Calculated properties

FeReS4 (P2/m, monoclinic) by DFT-PBEsol → volume of the unit cell (Z = 1) 86.20 Å³
HgCdBr4 (P-4m2) by r2SCAN+rVV10 → volume of the unit cell 194.8 Å³, number of atoms in the cell 6, volume per atom 32.47 Å³
Ti6CO2 (P-31m) by DFT-r2SCAN → volume of the unit cell (9 atoms) 111.3 Å³
Ga2AlAs2Sb (I-4m2, tetragonal) by PET-OMAD-S (machine-learned potential) → volume of the unit cell 295.6 Å³, number of atoms in the cell 12
Hf2Nb2C3 (R-3m, rhombohedral) by DFT-r2SCAN → volume of the unit cell (hexagonal axes, 21 atoms) 277.0 Å³
SrF (P4/mmm, tetragonal) by DFT-PBE → volume of the unit cell (2 atoms) 46.00 Å³, volume per atom 23.00 Å³
CuAl3 (C2/m, monoclinic) by PET-MAD-S 1.6 (machine-learned potential) → volume of the unit cell (Z = 2) 116.8 Å³
KHgScS3 (P21/m) by r2SCAN+rVV10 → volume of the unit cell (Z = 2) 295.3 Å³, volume per atom 24.61 Å³
SrZrSe3 (Pnma) by DFT-PBE → volume of the unit cell 528.2 Å³, number of atoms in the cell 20, volume per atom 26.41 Å³
BaSrY2S5 (Pbam, orthorhombic) by DFT-r2SCAN → volume of the unit cell 963.0 Å³, number of formula units Z 4
Ce6PaO12 (R-3, rhombohedral) by DFT-r2SCAN → volume of the unit cell (hexagonal axes, Z = 3) 905.7 Å³, volume per atom 15.89 Å³
PdInNiSn2 (P3m1, trigonal) by rMS-RPBEl → volume of the unit cell 97.57 Å³, number of atoms in the cell 5
RuCu8 (I4/mmm, tetragonal) by MACE-MPA-0 (machine-learned potential) → volume of the unit cell (Z = 2) 221.6 Å³, volume per atom 12.31 Å³
HfPd5 (Cmmm, orthorhombic) by MACE-MPA-0 (machine-learned potential) → volume of the unit cell (12 atoms) 192.9 Å³
K3Mg2PuCl9 (C2/m, monoclinic) by r2SCAN+rVV10 → volume of the unit cell 819.6 Å³, number of formula units Z 2, volume per atom 27.32 Å³
CoCu2Pt2Pd4 (Imm2) by PET-OMat-S (machine-learned potential) → volume of the unit cell (Z = 2) 257.0 Å³
NbAuZnAl (Pmmm) by DFT-r2SCAN → volume of the unit cell (Z = 1) 63.84 Å³
Ru4Pd2Ni2Si5Ge3 (Cm) by HSE12 → volume of the unit cell 437.8 Å³, number of atoms in the cell 32
2H-NbSe2 (P63/mmc) by r2SCAN+D3(BJ) (remark: doubtful: a label or description may not fit the structure that was computed) → volume of the unit cell (Z = 2) 133.7 Å³
La6As2SbBi3 (C2/m, monoclinic) by PET-MAD-S 1.6 (machine-learned potential) → volume of the unit cell 812.2 Å³, number of atoms in the cell 24, volume per atom 33.84 Å³
4H-Ag (P63/mmc, hexagonal) by DFT (LDA) → volume of the unit cell (4 atoms) 64.05 Å³
Hf3Pd (Pm-3n, cubic) by SOGGA → volume of the unit cell (8 atoms) 152.3 Å³, volume per atom 19.04 Å³
Cu2Au2In (C2/m) by DFT-r2SCAN → volume of the unit cell (10 atoms) 159.0 Å³
CsRbHgO2 (I4mm) by DFT-PBEsol → volume of the unit cell 258.3 Å³, number of formula units Z 2, volume per atom 25.83 Å³
Th2Mn3Ge2C2 (I4/mmm, tetragonal) by DFT-r2SCAN → volume of the unit cell (18 atoms) 303.8 Å³, volume per atom 16.88 Å³
Zr4PtCu (P2/m, monoclinic) by DFT-r2SCAN → volume of the unit cell 118.4 Å³, number of formula units Z 1
RbLaTe2O8 (C2/c, monoclinic) by DFT-r2SCAN → volume of the unit cell 690.2 Å³, number of formula units Z 4, volume per atom 14.38 Å³
SrPt2Zn3 (P6/mmm, hexagonal) by DFT-r2SCAN → volume of the unit cell (18 atoms) 331.2 Å³, volume per atom 18.40 Å³
Ge2ScGaTe5 (P3m1, trigonal) by rVV10 → volume of the unit cell 266.0 Å³, number of atoms in the cell 9
RhSi (P21/c, monoclinic) by PET-OMAD-S (machine-learned potential) → volume of the unit cell (Z = 4) 103.9 Å³
InGaP2 (P4/mmm, tetragonal) by DFT-PBE → volume of the unit cell (4 atoms) 82.67 Å³
Mn2Rh3Ge (Cmmm, orthorhombic) by PET-OMat-S (machine-learned potential) → volume of the unit cell (Z = 4) 339.8 Å³